Simulation summary

* lithium iron chloride (Li2FeCl4) (space group Cmmm): r2SCAN+rVV10 volume 18.6 Å³/atom
* titanium telluride (Ti5Te4) (space group I4/m): r2SCAN, from the optical spectrum plasma energy of the free electrons 2.26 eV